{"formula": "Nb₄Ge₃", "sg": "P3̄m1", "xc": "r2SCAN", "net magnetization [μB/atom]": 0.00}
{"formula": "Rh₂ZnIn", "sg": "P4/mmm", "case": "biaxial ε_∥ = -1%, (110) plane", "xc": "PET-OMat-S (machine-learned potential)", "remark": "without LO-TO splitting", "highest Γ-point phonon frequency [cm^-1]": 207}
{"formula": "CaAl", "sg": "Cmcm", "xc": "r2SCAN", "Ca 3d PDOS at E_F (states/eV/Ca atom)": 0.36, "Al 3p PDOS at E_F (states/eV/Al atom)": 0.44}
{"formula": "Cs₂MgU₂Se₆", "sg": "C2/m", "xc": "HSE06", "calculated direct gap E_g^dir [eV]": 2.06}